Simulation summary

| Crystal | Space group | Theory | Distance from gallium to the furthest atom in its first coordination sphere [Å] |
|---|---|---|---|
| Sn<sub>2</sub>GaAu<sub>2</sub> | Cmc2<sub>1</sub> | DFT-r2SCAN | 2.759 |